Simulation summary

DFT-r2SCAN run on hexagonal Ga1 Ge1 K1 (No. 194) finished: theoretical band gap = 0.42 eV
r2SCAN+rVV10 run on Ba2PaAs3 (C2/m) finished: theoretical band gap = 0.91 eV
DFT-r2SCAN run on cubic indium germanate, (111) biaxial strain, ε = +0.75% finished: theoretical band gap = 1.95 eV [experiment: unstrained In2Ge2O7 (C2/m): band gap 4.43 eV]
DFT-r2SCAN run on tetragonal Ca2 In1 Ni4 Si3 (No. 115) finished: theoretical band gap = 0.00 eV
DFT-HSE06 run on triclinic F12 K6 Rh1 (No. 2) finished: theoretical band gap = 2.36 eV
DFT-r2SCAN run on monoclinic O6 Rb3 Tm1 Y2 (No. 12) (remark: 4f levels left out) finished: theoretical band gap = 4.15 eV
DFT-HSE06 run on monoclinic Br6 Ca1 Os1 (No. 12) finished: theoretical band gap = 1.51 eV
r2SCAN+rVV10 run on monoclinic ICl5 (iodine pentachloride) (No. 6) finished: theoretical band gap = 0.00 eV
optB86b-vdW run on monoclinic As1 Ir1 Sb1 (No. 14) finished: theoretical band gap = 0.72 eV [experiment: As1 Ir1 Sb1 (phase not stated): band gap 0.4 eV (ceramic, thermal gap, approximate, from data up to 800 K, resistivity vs temperature)]
HSE06+D3 run on LuScH2Br4 (P-6) finished: theoretical band gap = 3.99 eV
DFT-HSE06 run on cubic Ni1 Pt3 Si8 (No. 221), (110) biaxial strain, ε = +2.4% finished: theoretical band gap = 0.00 eV
DFT-HSE06 run on cubic Cs2 I6 Th1 (No. 225) finished: theoretical band gap = 3.83 eV
DFT-HSE06 run on orthorhombic Cs1 Ho1 Te3 Zn1 (No. 63) (remark: 4f levels left out) finished: theoretical band gap = 2.07 eV [experiment: band gap 2.12 eV (orthorhombic, approximate)]
DFT-HSE06 run on tetragonal Si4 V1 W1 (No. 123) finished: theoretical band gap = 0.00 eV
DFT-HSE06 run on orthorhombic RbOCN (rubidium cyanate) (No. 46) finished: theoretical band gap = 6.16 eV
DFT-r2SCAN run on TiFePd6 (P4/mmm) finished: theoretical band gap = 0.00 eV
DFT-r2SCAN run on Cu3B2P2O9(HPO4)(OH)2 (Cc) finished: theoretical band gap = 0.96 eV
DFT-HSE06 run on cubic Au1 In1 Ti1 (No. 216), under biaxial strain of +3% in the (001) plane, other dimensions fixed finished: theoretical band gap = 0.60 eV
DFT-HSE06 run on orthorhombic Ag2 Ba1 Hf1 Se4 (No. 23) finished: theoretical band gap = 1.65 eV
DFT-HSE06 run on monoclinic Hf2 N2 Se1 (No. 12) finished: theoretical band gap = 1.44 eV
DFT-r2SCAN run on tetragonal Al8 Cu4 Er1 (No. 139) (remark: 4f levels left out) finished: theoretical band gap = 0.00 eV
DFT-HSE06 run on monoclinic H3 Pt1 Ra1 (No. 15) finished: theoretical band gap = 0.00 eV
DFT-HSE06 run on monoclinic Br2 Cu3 O6 Te2 (No. 12) finished: theoretical band gap = 3.05 eV
DFT-HSE06 run on orthorhombic Ba1 Mg1 Sr1 Te3 (No. 62) finished: theoretical band gap = 2.26 eV